compound; symmetry; system; functional; remark; result
bismuth molybdenum oxide Bi10Mo3O24; C2; Cl_O, 4c position, (x, y, z) = (0.18, 0.14, 0.84); r2SCAN with HSE06 band edges; further charges may be stable; "no. of unpaired e⁻ (charge +1) 0.00; no. of unpaired e⁻ (charge 0) 1"
Sr6Al7O16F; I-42d; Cl_O, Wyckoff 16e, x = 0.07, y = 0.19, z = 0.31; r2SCAN with HSE06 band edges; -; "no. of unpaired e⁻ (charge +1) 0.00; no. of unpaired e⁻ (charge 0) 1; no. of unpaired e⁻ (charge -1) 0.00"
Cu2SiS3; Cmc21; Cu_Si; r2SCAN with HSE06 band edges; -; "no. of unpaired e⁻ (charge 0) 1; no. of unpaired e⁻ (charge -1) 0.00; no. of unpaired e⁻ (charge -2) 1; no. of unpaired e⁻ (charge -3) 0.00"
stannite Ag2CdGeSe4; -; Co_Ge; r2SCAN+rVV10 with HSE06 band edges; -; "no. of unpaired e⁻ (charge +1) 2; no. of unpaired e⁻ (charge 0) 3; no. of unpaired e⁻ (charge -1) 4"
Rb2Li2SiO4; P-1; Li_Si; r2SCAN with HSE06 band edges; further charges may be stable; "no. of unpaired e⁻ (charge 0) 1; no. of unpaired e⁻ (charge -1) 0.00; no. of unpaired e⁻ (charge -2) 1; no. of unpaired e⁻ (charge -3) 0.00"
rhombohedral BiI3; -; Mg_Bi; r2SCAN+rVV10 with HSE06 band edges; further charges may be stable; "no. of unpaired e⁻ (charge 0) 1; no. of unpaired e⁻ (charge -1) 0.00"
ZnTi(BO3)2; P21/c; F_O, Wyckoff 4e, x = 0.06, y = 0.67, z = 0.9; r2SCAN with HSE06 band edges; further charges may be stable; "no. of unpaired e⁻ (charge +1) 0.00; no. of unpaired e⁻ (charge 0) 1"
strontium niobium nitride Sr2NbN3; C2/c; V_Nb; r2SCAN with HSE06 band edges; -; "no. of unpaired e⁻ (charge +3) 0.00; no. of unpaired e⁻ (charge +1) 0.00; no. of unpaired e⁻ (charge 0) 1; no. of unpaired e⁻ (charge -2) 1"
HfS2; R-3m; Al on Hf's site; r2SCAN+rVV10 with HSE06 band edges; -; "no. of unpaired e⁻ (charge +1) 0.00; no. of unpaired e⁻ (charge 0) 1; no. of unpaired e⁻ (charge -1) 0.00"
Ga4AsP3; P-43m; As on Ga's site; r2SCAN with HSE06 band edges; -; "no. of unpaired e⁻ (charge +2) 0.00; no. of unpaired e⁻ (charge +1) 1; no. of unpaired e⁻ (charge 0) 0.00; no. of unpaired e⁻ (charge -1) 1"
Li8N2Se; I41md; Se_i; r2SCAN with HSE06 band edges; further charges may be stable; "no. of unpaired e⁻ (charge 0) 0.00; no. of unpaired e⁻ (charge -1) 1; no. of unpaired e⁻ (charge -2) 0.00"
BaTe2O6; Cmcm; N_O, 4c position, (x, y, z) = (0, 0.95, 0.25); r2SCAN with HSE06 band edges; -; "no. of unpaired e⁻ (charge +3) 0.00; no. of unpaired e⁻ (charge +1) 0.00; no. of unpaired e⁻ (charge 0) 1; no. of unpaired e⁻ (charge -1) 0.00"
SbPS4; P-1; S_Sb, 2i site at (0.14, 0.98, 0.34); r2SCAN+rVV10 with HSE06 band edges; -; "no. of unpaired e⁻ (charge +1) 0.00; no. of unpaired e⁻ (charge 0) 1; no. of unpaired e⁻ (charge -1) 0.00"
calcium tungsten oxide CaWO4; I41/a; V_W; r2SCAN with HSE06 band edges; -; "no. of unpaired e⁻ (charge -4) 0.00; no. of unpaired e⁻ (charge -6) 0.00"
ScTiSbO6; P-31c; N_O; r2SCAN with HSE06 band edges; further charges may be stable; "no. of unpaired e⁻ (charge +2) 1; no. of unpaired e⁻ (charge 0) 1; no. of unpaired e⁻ (charge -1) 0.00"
Sr2TeF2; I4/mmm; Te_i; r2SCAN with HSE06 band edges; further charges may be stable; "no. of unpaired e⁻ (charge 0) 0.00; no. of unpaired e⁻ (charge -1) 1; no. of unpaired e⁻ (charge -2) 0.00"